Calculated properties

C20H24As2Cl2O4S4 (P-1) | r2SCAN+rVV10 | quadrupole coupling size (Cl): 42.2 MHz | highest NQR line (Cl): 21.1 MHz
C4H4BrCuO4PS (P21/c, monoclinic) | r2SCAN+rVV10 | quadrupole coupling size (Br): 558 MHz | highest NQR line (Br): 280 MHz
Ir3Sr2Ge (R-3m, rhombohedral) | r²SCAN | quadrupole coupling size (Ge): 13.1 MHz | highest NQR line (Ge): 2.19 MHz
CrTa2O6 (P21/c) | r2SCAN+U | quadrupole coupling size (Ta): 879 MHz | highest NQR line (Ta): 187 MHz
Bi2YbO4Cl (P4/mmm, tetragonal) | r²SCAN | quadrupole coupling size (O): 3.58 MHz | highest NQR line (O): 0.957 MHz | field gradient Vzz (Cl): 0.96 ×10²¹ V/m² | field gradient's asymmetry (Cl): 0.00 | quadrupole coupling size (Cl): 1.91 MHz | highest NQR line (Cl): 0.953 MHz
ZnMgLa (Pmma, orthorhombic) | r²SCAN | quadrupole coupling size (Mg): 6.76 MHz | highest NQR line (Mg): 2.02 MHz | field gradient Vzz (Zn): 2.87 ×10²¹ V/m² | field gradient's asymmetry (Zn): 0.46 | quadrupole coupling size (Zn): 8.47 MHz | highest NQR line (Zn): 2.45 MHz
BaMnTeO6 (P312) | r2SCAN+U | quadrupole coupling size (O): 5.66 MHz | highest NQR line (O): 1.51 MHz
CsCaTaS4 (P21/m) | r2SCAN+rVV10 | quadrupole coupling size (Ca): 1.93 MHz | highest NQR line (Ca): 0.401 MHz | field gradient Vzz (Ta): -10.3 ×10²¹ V/m² | field gradient's asymmetry (Ta): 0.67 | quadrupole coupling size (Ta): 793 MHz | highest NQR line (Ta): 162 MHz
BiGa2As (R3m, rhombohedral) | r2SCAN+rVV10 | quadrupole coupling size (As): 32.7 MHz | highest NQR line (As): 16.4 MHz
Zn4Cu3Zr2 (Fmmm, orthorhombic) | r²SCAN | quadrupole coupling size (Zn): 10.9 MHz | highest NQR line (Zn): 3.03 MHz
KMgBi (P4/nmm) | r2SCAN+rVV10 | quadrupole coupling size (Mg): 0.810 MHz | highest NQR line (Mg): 0.243 MHz | field gradient Vzz (Bi): 6.39 ×10²¹ V/m² | field gradient's asymmetry (Bi): 0.00 | quadrupole coupling size (Bi): 65.2 MHz | highest NQR line (Bi): 10.9 MHz
Rh2YB2 (Fddd, orthorhombic) | r²SCAN | quadrupole coupling size (B): 1.05 MHz | highest NQR line (B): 0.580 MHz
Pt6Pd2Co (P-6m2, hexagonal) | r²SCAN | quadrupole coupling size (Pd): 29.8 MHz | highest NQR line (Pd): 8.95 MHz
Pd5MgLa2 (I4mm, tetragonal) | r²SCAN | quadrupole coupling size (Mg): 9.25 MHz | highest NQR line (Mg): 2.78 MHz
In2MgBa2Sb4 (C2/m, monoclinic) | r2SCAN+rVV10 | quadrupole coupling size (Mg): 2.67 MHz | highest NQR line (Mg): 0.752 MHz | field gradient Vzz (In): 8.85 ×10²¹ V/m² | field gradient's asymmetry (In): 0.64 | quadrupole coupling size (In): 165 MHz | highest NQR line (In): 26.6 MHz
MnCuBi2O6 (C2/m, monoclinic) | r2SCAN+U | quadrupole coupling size (Cu): 46.8 MHz | highest NQR line (Cu): 23.4 MHz | field gradient Vzz (Mn): -4.35 ×10²¹ V/m² | field gradient's asymmetry (Mn): 0.31 | quadrupole coupling size (Mn): 34.7 MHz | highest NQR line (Mn): 10.2 MHz
TiCr3Na3Se8 (R-3m, rhombohedral) | r²SCAN | quadrupole coupling size (Cr): 3.02 MHz | highest NQR line (Cr): 1.53 MHz | field gradient Vzz (Ti): 0.142 ×10²¹ V/m² | field gradient's asymmetry (Ti): 0.00 | quadrupole coupling size (Ti): 0.847 MHz | highest NQR line (Ti): 0.181 MHz
Ta2ZnO6 (Imm2, orthorhombic) | r²SCAN | quadrupole coupling size (Ta): 806 MHz | highest NQR line (Ta): 163 MHz
CuCaSi2 (P21/m, monoclinic) | r²SCAN | quadrupole coupling size (Cu): 13.5 MHz | highest NQR line (Cu): 7.38 MHz
Pd2Ni6LaCaB2 (P6/mmm, hexagonal) | r²SCAN | quadrupole coupling size (B): 0.512 MHz | highest NQR line (B): 0.256 MHz
AlCr2 (P-3m1, trigonal) | r²SCAN | quadrupole coupling size (Al): 4.87 MHz | highest NQR line (Al): 1.46 MHz
GaCu4Ca (P-6m2, hexagonal) | r²SCAN | quadrupole coupling size (Ga): 18.7 MHz | highest NQR line (Ga): 9.37 MHz
PdRbH2 (Cmcm, orthorhombic) | r²SCAN | quadrupole coupling size (Pd): 269 MHz | highest NQR line (Pd): 74.0 MHz | field gradient Vzz (H): -0.54 ×10²¹ V/m² | field gradient's asymmetry (H): 0.39 | quadrupole coupling size (H): 0.037 MHz | highest NQR line (H): 0.031 MHz
MoK2Cl6 (C2/m, monoclinic) | r2SCAN+U+rVV10 | quadrupole coupling size (Mo): 7.59 MHz | highest NQR line (Mo): 2.13 MHz
BiIn2 (Fmmm, orthorhombic) | r2SCAN+rVV10 | quadrupole coupling size (Bi): 253 MHz | highest NQR line (Bi): 41.9 MHz
ordered ZnGa0.5Al1.5 (P63/mmc, hexagonal) | r²SCAN | quadrupole coupling size (Ga): 11.6 MHz | highest NQR line (Ga): 5.80 MHz
Ni2ScLaP2 (P-3m1, trigonal) | r²SCAN | quadrupole coupling size (Sc): 1.95 MHz | highest NQR line (Sc): 0.417 MHz | field gradient Vzz (Ni): 6.29 ×10²¹ V/m² | field gradient's asymmetry (Ni): 0.00 | quadrupole coupling size (Ni): 24.6 MHz | highest NQR line (Ni): 12.3 MHz
Mo2ScKO8 (P-3m1, trigonal) | r²SCAN | quadrupole coupling size (Sc): 6.51 MHz | highest NQR line (Sc): 1.40 MHz | field gradient Vzz (Mo): 1.82 ×10²¹ V/m² | field gradient's asymmetry (Mo): 0.00 | quadrupole coupling size (Mo): 0.968 MHz | highest NQR line (Mo): 0.290 MHz
BaAl2Si2O8 (P-3) | r²SCAN | quadrupole coupling size (Al): 3.02 MHz | highest NQR line (Al): 0.906 MHz | field gradient Vzz (Si): -0.95 ×10²¹ V/m² | field gradient's asymmetry (Si): 0.00
PtSbS (Pca21, orthorhombic) | r²SCAN | quadrupole coupling size (S): 16.6 MHz | highest NQR line (S): 8.51 MHz
GaAg5Pd2 (Pbam, orthorhombic) | r²SCAN | quadrupole coupling size (Ga): 32.7 MHz | highest NQR line (Ga): 17.1 MHz
Ga4IrNi2Sr (R-3m, rhombohedral) | r²SCAN | quadrupole coupling size (Ni): 5.25 MHz | highest NQR line (Ni): 2.63 MHz